DFT results

[r²SCAN] SiO2/HfO2 (amorphous, oxide dipole layer with Lu/Y = 50/50) (remark: a learned potential made the glass): additional thickness = 2.51 angstrom, formation energy per cation from the crystalline oxide = 0.069 eV